First-principles data

[DFT-PBE] GaSnSr (P63mc): volume of the unit cell = 176.9 Å³, number of atoms in the cell = 6
[r2SCAN+D3(BJ)-ATM] C2Sc2Ta (C2/c): unit-cell volume (20 atoms) = 288.3 Å³, volume per atom = 14.42 Å³
[PET-OMAD-S (machine-learned potential)] La2S3 (lanthanum(III) sulfide) (P-3m1): conventional cell volume = 130.4 Å³, number of atoms in the cell = 5
[r2SCAN+rVV10] MgPrSb2Te6 (R3): volume of the conventional unit cell (hexagonal axes) = 1041 Å³, number of formula units Z = 3
[DFT (LDA)] AlB2N3 (Cc): conventional cell volume (Z = 4) = 208.6 Å³, volume per atom = 8.692 Å³
[mBEEF] BaCdO6SrTe (Cm): cell volume V = 290.5 Å³, number of formula units Z = 2, volume per atom = 14.52 Å³
[DFT (r2SCAN)] Cu2OSe (I-42d): unit-cell volume = 239.7 Å³, number of formula units Z = 4
[MS2] L10 HgPt: unit cell volume (Z = 1) = 34.10 Å³, volume per atom = 17.05 Å³
[PBE+D3(BJ)] AlAs12Ga2In9 (Cm): cell volume V = 1312 Å³, number of atoms in the cell = 48
[DFT-PBEsol] AlCoCuRu (P4mm): unit cell volume (4 atoms) = 48.21 Å³
[DFT (r2SCAN)] C2CoU (P4/nmm): unit cell volume (Z = 2) = 88.32 Å³
[DFT-PBEsol] CdClTl (P4/nmm): unit-cell volume (Z = 2) = 166.9 Å³, volume per atom = 27.82 Å³